DFT results

Q: What does r2SCAN+rVV10 give for C20H22N2O10S2Zn [C2/m, monoclinic]?
A: The n(C 2p) per atom summed over filled states is 2.8, the band center ε_2p − E_VBM of occupied C states is -4.78 eV, the n(O 2p) per atom summed over filled states is 5.0, the band center ε_2p − E_VBM of occupied O states is -3.63 eV, the n(S 3p) per atom summed over filled states is 1.5 and the band center ε_3p − E_VBM of occupied S states is -6.86 eV.

Q: What does r2SCAN give for BiRhO3 [Pnma]?
A: The K0 is 194 GPa.

Task: estimate the r2SCAN result for Ge3Pd4SnY2 [P-4m2, tetragonal] (remark: metallic, and in good metals electrons carry most of the heat).
Answer: bulk modulus divided by modulus of rigidity 3.78, longitudinal elastic wave velocity (vl) 4.41 km/s, shear-wave speed cs 1.95 km/s, average sound velocity 2.20 km/s, Debye temperature 245 K and κ_min 0.65 W/m·K

Q: What does r2SCAN+rVV10 give for ordered In0.5Ga0.5Bi [I-42d, tetragonal] (remark: metallic, and in good metals electrons carry most of the heat)?
A: The bulk modulus divided by modulus of rigidity is 2.04, the longitudinal elastic wave velocity (vl) is 3.08 km/s, the shear-wave speed cs is 1.68 km/s, the average sound velocity is 1.87 km/s, the Debye temperature is 171 K and the κ_min is 0.34 W/m·K.